* MnAuSe2 in Ibam: r2SCAN + SOC Mn orbital moment for magnetization along the a axis 0.037 μ_B